PET-OMAD-S (machine-learned potential) predicts that CSi7 in P-4m2 has a min. optical phonon freq. at Γ (imag. as negative) of 103.0 cm⁻¹, an orientation-averaged linear thermal expansion coefficient αL(300 K) of 1.906 ppm/K, a Grüneisen parameter at 300 K of 0.324, a heat capacity at constant pressure (300 K) of 153.84 J/(mol K) and a standard entropy at 298.15 K of 144.96 J/(mol K).
a learned potential, harmonic, at constant volume, on a structure that the potential relaxed and DFT didn't predicts that PdH in F-43m has a harmonic vibrational heat capacity at T = 298 K using a machine-learning force field (MLFF) of 29.2 J/(mol K).
PBEsol+DMFT at 600 K predicts that RhPtO4 in I41md (double counting: following, kelvin: 600) has a magnetic-ion contribution to the states at the poorer edge of the DMFT gap (0 if there is no gap or a wide band sets it) of 0.0 % and an electronic heat capacity coefficient by DMFT of 12.6 mJ/(mol K²).
r²SCAN, quasi-harmonic to first order, at constant pressure, with the electrons' part, if any predicts that NbCs2SbO6 in P21/m has a CP (r²SCAN, T = 300 K) of 201 J/(mol K).